Calculated properties

Within r²SCAN+U, Be3Mn4Ge3O12S (space group No. 218) is found to have an energy above hull of 0.0 meV/atom and a density of 3.78 g/cm³.

Within r²SCAN+rVV10, AuAlTe (space group C2/m) (at 600 K) is found to have a frequency below which heat is carried in 100 nm grains (50%) of 35 cm-1 and a frequency below which heat is carried in 100 nm grains (90%) of 83 cm-1.

Hf5Sb9 (space group P4/n) was studied in r2SCAN meta-GGA, where its shear modulus equals 50.4 GPa, its Young's modulus equals 128 GPa, its Poisson ratio equals 0.27, its density equals 9.76 g/cm³, its hydrostatic bulk modulus equals 91.7 GPa and its universal anisotropy index equals 0.32.

Within rVV10, TiW2O8 (space group P-3m1) is found to have a volume of 15.3 Å³/atom.

Within r2SCAN meta-GGA, Sc2MgAl (space group No. 123) is found to have a reflectance (450 nm) of 53 %, a reflectance (550 nm) of 59 %, a reflectance (633 nm) of 58 % and a reflectance (650 nm) of 58 %.

Ni8Al2P (space group No. 71) was studied in r2SCAN meta-GGA, where its density of states within about 0.4 eV of the Fermi level equals 0.693 states/eV per atom.

Within r2SCAN meta-GGA, TlNbO4 (space group P2/c) is found to have an elastic constant (C44) of 53.3 GPa, an elastic constant (C55) of 63.2 GPa, an elastic constant (C66) of 36.1 GPa, an elastic constant (C15) of 1.3 GPa, an elastic constant (C25) of -1.7 GPa and an elastic constant (C35) of 5.4 GPa.

AgNb4P2S20 (space group No. 15) was studied in r²SCAN+rVV10, where its net magnetic moment equals 0.04 μB/atom.

ZrIn3 (space group I4/mmm) (+2.4% biaxial strain in the (001) plane) was studied in MS-PBEl, where its density of states within about 0.2 eV of the Fermi level equals 0.414 states/eV per atom, its mean Fermi velocity equals 5.747 10⁵ m/s, its energy relative to the unstrained cell equals 14.13 meV/atom and its mean in-plane stress, positive in tension equals 4.029 GPa.

Co2AuAl3 (space group No. 123) was studied in r2SCAN meta-GGA, where its interband ε2 (3 eV) equals 13 and its interband ε2 (5 eV) equals 10.

BaHf2O5 (010) (space group No. 12) (top layer BaHf2O5, then BaHf2O5, from the bulk band edges) was studied in HSE06 hybrid DFT, where its surface ionization energy equals 5.80 eV.

Within r2SCAN meta-GGA, SrRhZnGa (space group R3m) is found to have a reflectance (450 nm) of 49 %, a reflectance (550 nm) of 51 %, a reflectance (633 nm) of 56 % and a reflectance (650 nm) of 59 %.

Within r2SCAN meta-GGA, Co6RhPt (space group No. 187) is found to have a permittivity at 633 nm (ε1) of -12 and a permittivity at 633 nm (ε2) of 42.

Within GGA-PBEsol, TaTi4C5 (001) (space group No. 87) (8.7 Å thick film) is found to have a surface energy of 1.89 J/m2.

Within r²SCAN+rVV10, CaIn5S8 (space group No. 216) is found to have a unscreened plasma energy of free electrons of 2.53 eV, a lowest plasmon of 1.10 eV, an interband onset of 0.40 eV, a width of clear window above plasmon of 1.52 eV, a sunlight absorbed by an opaque piece of 77 % and a daylight through a 10 nm film of 91 %.

Within r2SCAN meta-GGA, Nb3Co8Zn (space group No. 160) is found to have a states at the Fermi level per eV per atom of its element (Nb 4d) of 1.07, a states at the Fermi level per eV per atom of its element (Co 3d) of 1.15 and a states at the Fermi level per eV per atom of its element (Zn 3d) of 0.015.